Computed values

| Formula | Space group | Method | Volume of the conventional unit cell [Å³] | Number of atoms in the cell |
|---|---|---|---|---|
| Hf₃BTe₃ | P2₁/m | r²SCAN | 328.9 | 14 |